Within HSEsol, Cs₂Li₂SeS (space group Pmma) is found to have a computed bandgap energy of 3.3 eV.